According to r2SCAN+rVV10, Y₆AuSb₂ (#189) has a shortest Y–Au distance of 2.93 Å and a shortest Y–Sb distance of 3.18 Å.

According to r2SCAN, FeAu4 (I4/mmm) has an iron 3d occupation number per atom of 6.6, an occupied Fe 3d band center relative to the Fermi level of -3.33 eV, a gold 5d occupation number per atom of 9.7 and an occupied Au 5d band center relative to the Fermi level of -4.51 eV.

At the r2SCAN level, Zr₂CoRh (#11) shows a zirconium 4d occupation number per atom of 3.0, an occupied Zr 4d band center relative to the Fermi level of -2.35 eV, a cobalt 3d occupation number per atom of 7.9, an occupied Co 3d band center relative to the Fermi level of -1.83 eV, a rhodium 4d occupation number per atom of 8.4 and an occupied Rh 4d band center relative to the Fermi level of -2.94 eV.

At the r2SCAN level, RbNa₂LaCl₆ (#146) shows a r2SCAN E_g w/o SOC of 5.06 eV.

According to HSE06, CaNi2AgZn2 (P-3m1) has a lowest optical-branch frequency at the BZ center (negative for an imaginary mode) of 85.67 cm⁻¹.

At the r2SCAN level, Nb2MoWPt2Al10 (Fmm2) (at 7.5 GPa) shows a volume of 15 Å3/atom.

At the r2SCAN+rVV10 with HSE06 band edges level, R-3m KPrS2(0001) on I4/mmm Bi2O2Te(112) (remark: 4f levels left out) shows a valence band step from Bi₂O₂Te to KPrS₂ of -0.56 eV.

According to rev-vdW-DF2, MgZrNi2 (Immm) has a D(E) averaged from about 0.4 eV below to about 0.4 eV above E_F of 0.750 states/eV per atom.